First-principles data

Within r2SCAN+rVV10, HgSb2Se2Cl2 in C2/m is found to have a me* (29° from c*) of 0.076 m_e, an electron effective mass along the b axis of 0.87 m_e and an electron m* at 7° relative to [10−1] of 0.88 m_e.
YKP2S6 in P-1 was studied in r²SCAN, where its electron m* at 6° relative to [01−1] equals 0.85 m_e, its electron m* at 8° relative to [011] equals 1.6 m_e and its electron effective mass at 3° from the normal to the bc plane equals 3.1 m_e.
ScNaF4 in P31 was studied in r²SCAN, where its in-plane (ab) electron effective mass equals 18 m_e and its electron effective mass along c equals 7.2 m_e.
Within r2SCAN+rVV10, PuYBr6 in C2 is found to have an electron effective mass along the b axis of 32 m_e.